Q: What does HSE06 hybrid DFT give for Cl as an interstitial at the interface of In0.5Al0.5As on In0.5Ga0.5As(001) (1.44×10¹⁴ per cm²)?
A: The segregation energy (from the interior of In0.5Ga0.5As) is -0.20 eV, the segregation energy (from the interior of In0.5Al0.5As) is -0.05 eV, the partition energy (inside In0.5Al0.5As less inside In0.5Ga0.5As) is -0.15 eV and the shift of the band offsets (In0.5Al0.5As less In0.5Ga0.5As) is -0.04 eV.

Task: estimate the r2SCAN with HSE06 band edges result for a N dopant on an O site in collinsite (Ca$_2$Mg(PO$_4$)$_2$·2H$_2$O) (lattice site 2i, frac. coords [0.07, 0.95, 0.28]).
Answer: zero phonon line (electron capture at charge 0) 4.42 eV, relaxation energy (electron capture at charge 0) 1.57 eV, mean phonon energy (electron capture at charge 0) 109 meV, lower bound on the Huang Rhys factor (electron capture at charge 0) 14.5, classical barrier to nonradiative capture (electron capture at charge 0) 1.29 eV and emission peak if radiative (electron capture at charge 0) 2.84 eV